Computed values

## rhombohedral GdBiSe$_3$ in R3m, rhombohedral
r²SCAN+rVV10 results
unit cell volume (hexagonal axes): 434.1 Å³
number of formula units Z: 3
volume per atom: 28.94 Å³

## cubic Ti$_6$IrPd in Pm$\bar{3}$, cubic
DFT-r2SCAN results
unit cell volume (8 atoms): 127.1 Å³

## tetragonal CsAgC$_2$ in P4$_2$/mmc, tetragonal
r²SCAN+D3(BJ) results
unit cell volume: 234.8 Å³
number of atoms in the cell: 8

## orthorhombic TiMo in Cmmm, orthorhombic
SevenNet-l3i5 (machine-learned potential) results
unit cell volume (Z = 2): 64.38 Å³

## hexagonal Ba$_3$Co(CN)$_3$ in P6$_3$/m, hexagonal
DFT-r2SCAN results
unit cell volume (Z = 2): 411.2 Å³

## monoclinic InAg$_2$Sn$_4$ in C2/m, monoclinic
rev-vdW-DF2 results
unit cell volume (14 atoms): 372.0 Å³

## tetragonal MgCdPb$_2$O$_4$ in I4mm, tetragonal
rVV10 results
unit cell volume: 876.8 Å³
number of atoms in the cell: 48
volume per atom: 18.27 Å³

## Ni2MnSe6 in C2/m
r²SCAN+rVV10 results
unit cell volume (Z = 2): 358.7 Å³

## wurtzite ZnO
PET-MAD-S 1.6 (machine-learned potential) results
unit cell volume (Z = 2): 47.21 Å³
volume per atom: 11.80 Å³

## cubic PbCaFeNbO$_6$ in F$\bar{4}$3m, cubic
CHGNet 0.3.0 (machine-learned potential) results
remark: not the ground state
unit cell volume: 515.7 Å³
number of atoms in the cell: 40

## monoclinic SnO$_2$ in C2, monoclinic
rigid-ion Morse (force field) results
unit cell volume: 766.7 Å³
number of atoms in the cell: 24

## HfZrTi2O8 in C222
CHGNet 0.3.0 (machine-learned potential) results
unit cell volume: 315.0 Å³
number of formula units Z: 2

## hexagonal ZrCuAl in P$\bar{6}$2m, hexagonal
DFT-r2SCAN results
unit cell volume: 148.5 Å³
number of formula units Z: 3

## cubic Sr$_3$PBr$_3$ in Pm$\bar{3}$m, cubic
DFT-r2SCAN results
unit cell volume: 238.2 Å³
number of atoms in the cell: 7

## cubic Mg$_4$Rh$_3$Sb in Im$\bar{3}$m, cubic
DFT-r2SCAN results
unit cell volume: 261.0 Å³
number of formula units Z: 2
volume per atom: 16.31 Å³

## MgCdZn3O5 in Imm2
DFT-HSE06 results
unit cell volume: 253.7 Å³
number of atoms in the cell: 20

## triclinic TaS$_2$IBr in P$\bar{1}$, triclinic
r²SCAN+D3(BJ)-ATM results
unit cell volume (Z = 2): 268.1 Å³
volume per atom: 26.81 Å³

## monoclinic Ag$_2$Be$_2$SnS$_5$ in P2$_1$, monoclinic
r²SCAN+rVV10 results
unit cell volume (20 atoms): 387.2 Å³

## stannite Cu2ZnSiS4 in I-42m
DFT-HSE06 results
unit cell volume: 292.3 Å³
number of formula units Z: 2

## rhombohedral TlMgZnBO$_3$Br$_2$ in R3, rhombohedral
DFT-HSE06 results
unit cell volume (hexagonal axes, Z = 3): 637.0 Å³

## hexagonal close-packed Nb
EAM (force field) results
remark: doubtful: it relaxed to a cell whose proportions differ from the given one's by over 8%
unit cell volume (2 atoms): 35.93 Å³

## orthorhombic Ti$_2$WB$_4$ in Imm2, orthorhombic
DFT-r2SCAN results
unit cell volume (Z = 2): 133.0 Å³

## tetragonal KNa$_2$VO$_4$ in I$\bar{4}$2m, tetragonal
DFT-r2SCAN results
unit cell volume: 238.7 Å³
number of atoms in the cell: 16

## β-tridymite SiO$_2$ in P6$_3$/mmc, hexagonal
PET-OMat-S (machine-learned potential) results
unit cell volume: 207.4 Å³
number of formula units Z: 4

## rhombohedral GeSi$_2$N$_4$ in R3m, rhombohedral
GFN1-xTB (tight binding) results
unit cell volume (hexagonal axes): 396.8 Å³
number of atoms in the cell: 42

## Ag2MgGeTe4 in I-4
mBEEF results
unit cell volume (Z = 2): 507.8 Å³
volume per atom: 31.74 Å³

## cubic Sc$_3$TaC$_3$ in I4$_1$32, cubic
r²SCAN+rVV10 results
unit cell volume: 775.6 Å³
number of formula units Z: 8

## orthorhombic Y$_5$IrPt$_2$As$_2$ in Cmcm, orthorhombic
r²SCAN+rVV10 results
unit cell volume (40 atoms): 914.0 Å³

## hexagonal YIr$_5$ in P6/mmm, hexagonal
DFT-PBEsol results
unit cell volume: 101.9 Å³
number of atoms in the cell: 6

## monoclinic Au$_2$GaSi$_2$ in C2/m, monoclinic
DFT-r2SCAN results
unit cell volume: 1527 Å³
number of formula units Z: 16

## triclinic Al$_4$Co in P$\bar{1}$, triclinic
DFT-PBE results
unit cell volume (Z = 1): 72.75 Å³

## tetragonal CS$_2$ in P4$_2$/mnm, tetragonal
HSE06+D3 results
unit cell volume (Z = 2): 186.1 Å³